{"formula": "TiCr5Ga2", "sg": "P-4m2", "case": "at 300 K", "xc": "DFT (r2SCAN)", "remark": "metallic, and in good metals electrons carry most of the heat; the lattice part leaves out scattering by electrons, so may be too high", "a-axis lattice thermal conductivity [W/m-K]": 13, "lattice thermal conductivity along the b axis [W/m-K]": 13, "κ_L along c [W/m-K]": 12}